tungsten-silicon glass (61 at.% W and 39 at.% Si)
functional: r2SCAN
remark: a learned potential made the glass
S_vib at T = 300 K: 3.69 k_B per atom
zero-point energy per atom: 39.1 meV atom⁻¹

amorphous gallium-tellurium-selenium (17 at.% Ga, 77 at.% Te and 6 at.% Se)
functional: r2SCAN+rVV10
remark: a learned potential made the glass
S_vib at T = 300 K: 5.79 k_B per atom
zero-point energy per atom: 19.3 meV atom⁻¹

amorphous Si23B18.8O26.2N32
functional: r2SCAN+rVV10
remark: a learned potential made the glass
S_vib at T = 300 K: 1.27 k_B per atom
zero-point energy per atom: 121 meV atom⁻¹

amorphous Sn23Ga12.4O64.6
functional: r2SCAN+rVV10
remark: a learned potential made the glass
S_vib at T = 300 K: 2.31 k_B per atom
zero-point energy per atom: 69.9 meV atom⁻¹

amorphous In24.5Al6.3Ga5.9Sn2.8O60.6
functional: r2SCAN+rVV10
remark: a learned potential made the glass
S_vib at T = 300 K: 2.44 k_B per atom
zero-point energy per atom: 67.2 meV atom⁻¹

amorphous Si16.2Al13.1Mg9.3O61.4
functional: r2SCAN+rVV10
remark: a learned potential made the glass
S_vib at T = 300 K: 1.73 k_B per atom
zero-point energy per atom: 93.8 meV atom⁻¹

amorphous Zn63In37 oxide
functional: r2SCAN+rVV10
remark: a learned potential made the glass
S_vib at T = 300 K: 2.83 k_B per atom
zero-point energy per atom: 57.8 meV atom⁻¹

amorphous nickel-boron-phosphorus (52 at.% Ni, 40 at.% B and 8 at.% P)
functional: r2SCAN
remark: a learned potential made the glass
S_vib at T = 300 K: 2.50 k_B per atom
zero-point energy per atom: 63.4 meV atom⁻¹

amorphous In32.8W4.5O62.7
functional: r2SCAN+rVV10
remark: a learned potential made the glass
S_vib at T = 300 K: 2.71 k_B per atom
zero-point energy per atom: 62.4 meV atom⁻¹

amorphous Co79Y21
functional: r2SCAN
remark: a learned potential made the glass
S_vib at T = 300 K: 4.02 k_B per atom
zero-point energy per atom: 31.4 meV atom⁻¹

amorphous La29.2Y7.2Al3.6O60
functional: r2SCAN+rVV10
remark: a learned potential made the glass
S_vib at T = 300 K: 3.04 k_B per atom
zero-point energy per atom: 52.5 meV atom⁻¹

amorphous Al15.7Si12.5Hf8.5Zr3.6O33.4N26.3
functional: r2SCAN+rVV10
remark: a learned potential made the glass
S_vib at T = 300 K: 1.77 k_B per atom
zero-point energy per atom: 89.9 meV atom⁻¹